formula, space group, method, result
FeTiTe2, Pmna, r2SCAN+rVV10, energy above the ground-state hull 104 meV/atom; E_coh 4.23 eV/atom; electronic density of states at the Fermi level N(EF) 0.31 per eV per atom; γ_band 2.88 mJ/(mol K²); mass density 6.18 g cm⁻³; ΔHf (incl. SOC) -0.512 eV/atom
monoclinic Sr2Pd6AlSi, C2/m, r²SCAN, energy above the ground-state hull 90 meV/atom; E_coh 4.33 eV/atom; electronic density of states at the Fermi level N(EF) 0.32 per eV per atom; γ_band 7.5 mJ/(mol K²); mass density 7.04 g cm⁻³
HgZnS2, P3m1, PET-OMAD-S (machine-learned potential), lowest ω_opt(Γ) (< 0 if imaginary) 40.01 cm^-1; average linear CTE at room temperature 4.298 ppm/°C; α⊥c(300 K) 4.686 ppm/°C; αc at room temperature 3.523 ppm/°C; Grüneisen coefficient at a temperature of 300 K 0.478; constant-pressure heat capacity at room temperature 92.52 J/(mol K)
tetragonal LaAsS, I4/mmm, r²SCAN, energy above the ground-state hull 49 meV/atom; E_coh 5.11 eV/atom; electronic density of states at the Fermi level N(EF) 0.09 per eV per atom; γ_band 0.63 mJ/(mol K²); mass density 5.73 g cm⁻³
tetragonal La2Rh4AgSb3, P-4m2, r²SCAN, energy above the ground-state hull 0.0 meV/atom; E_coh 4.84 eV/atom; electronic density of states at the Fermi level N(EF) 0.43 per eV per atom; γ_band 10.2 mJ/(mol K²); mass density 9.08 g cm⁻³; ΔHf (incl. SOC) -0.820 eV/atom
TlGdSe2, R-3m, r2SCAN+rVV10, CV at 50 K 54.0 J/(mol K); CV at 100 K 82.4 J/(mol K); CV at 200 K 94.8 J/(mol K); CV at 298 K 97.6 J/(mol K); CV at 600 K 99.2 J/(mol K); CV at 1000 K 99.6 J/(mol K)
orthorhombic Y3Au2Ga9, Immm, r²SCAN, energy above the ground-state hull 19 meV/atom; E_coh 3.78 eV/atom; electronic density of states at the Fermi level N(EF) 0.28 per eV per atom; γ_band 9.2 mJ/(mol K²); mass density 8.12 g cm⁻³; ΔHf (incl. SOC) -0.597 eV/atom
Sc2MgPt3, P4/mmm, r²SCAN, energy above the ground-state hull 10 meV/atom; E_coh 5.66 eV/atom; electronic density of states at the Fermi level N(EF) 0.43 per eV per atom; γ_band 6.12 mJ/(mol K²); mass density 11.36 g cm⁻³; ΔHf (incl. SOC) -1.153 eV/atom